Calculated properties

PBEsol gives Hf3TiN4 (Pm-3m) a unit cell volume of 87.30 Å³, a number of formula units Z of 1 and a volume per atom of 10.91 Å³.
PBE predicts that LuFe2Co3 (P6/mmm) has a unit cell volume of 83.04 Å³ and a number of formula units Z of 1.
rSCAN predicts that In2NP (P3m1) has a unit cell volume of 161.6 Å³, a number of formula units Z of 2 and a volume per atom of 20.20 Å³.
LAK predicts that platinum(IV) selenide (PtSe2) (P-3m1) has a unit cell volume (3 atoms) of 72.30 Å³ and a volume per atom of 24.10 Å³.
r2SCAN gives andalusite (Al2SiO5) a unit cell volume (32 atoms) of 342.1 Å³ and a volume per atom of 10.69 Å³.
optB88-vdW gives Li2TaNbO6 (R3) a unit cell volume (hexagonal axes) of 323.7 Å³ and a number of formula units Z of 3.
r2SCAN+rVV10 gives Li3B2Cl9 (P-1) a unit cell volume of 600.9 Å³ and a number of formula units Z of 2.
PBEsol predicts that Ba2NBr (R-3m) has a unit cell volume (hexagonal axes) of 338.1 Å³ and a number of atoms in the cell of 12.